Computed values

When electrons in RbVO2(SO4)·3H2O in No. 4 is calculated with HSE06 + SOC (remark: The electrons are so heavy that they may hop rather than move in bands, which the calculation assumes), the thermopower at 900 K for a doping level of 1e+18 cm⁻³ is -800 μV K⁻¹, the thermopower at 900 K for a doping level of 1e+19 cm⁻³ is -602 μV K⁻¹, the thermopower at 900 K for a doping level of 1e+20 cm⁻³ is -403 μV K⁻¹ and the thermopower at 900 K for a doping level of 1e+21 cm⁻³ is -198 μV K⁻¹.

When Pr8Ru3Ir2 in No. 12 is calculated with r2SCAN, the incompressibility is 60 GPa.